[r²SCAN] Sc6RuRh intermetallic (I4/mmm, #139): unscreened Drude plasma energy = 2.19 eV, minimum unscreened plasma energy over polarizations = 2.13 eV, lowest plasmon frequency = 12.70 eV, solar absorptivity of the opaque material = 47 %, luminous transmittance T_lum for a 10 nm thin film = 33 %, hyperbolic spectral bandwidth Δ(ħω) = 0.00 eV
[r²SCAN] ZrTaAg (P4/nmm): unscreened Drude plasma energy = 4.64 eV, minimum unscreened plasma energy over polarizations = 3.82 eV, lowest plasmon frequency = 12.81 eV, solar absorptivity of the opaque material = 42 %, luminous transmittance T_lum for a 10 nm thin film = 17 %, hyperbolic spectral bandwidth Δ(ħω) = 0.00 eV
[r²SCAN] ScZr4Pd5 (P4/mmm): unscreened Drude plasma energy = 5.22 eV, minimum unscreened plasma energy over polarizations = 4.31 eV, lowest plasmon frequency = 11.31 eV, −ε1/ε2 at 633 nm = 1.3, solar absorptivity of the opaque material = 34 %, luminous transmittance T_lum for a 10 nm thin film = 55 %
[r²SCAN] Ca3Tl intermetallic (Fm-3m, #225): unscreened Drude plasma energy = 3.31 eV, lowest plasmon frequency = 9.87 eV, −ε1/ε2 at 633 nm = 0.64, solar absorptivity of the opaque material = 37 %, luminous transmittance T_lum for a 10 nm thin film = 28 %, ⟨ε2^inter⟩ (800–2500 nm) = 31